Simulation summary

MgPd5 (C2/m) by r2SCAN meta-GGA -> shear modulus 50.7 GPa, E 137 GPa, ν 0.35, ρ_calc 10.2 g/cm^3, bulk modulus (K) 157 GPa, elastic anisotropy index Aᵁ 1.1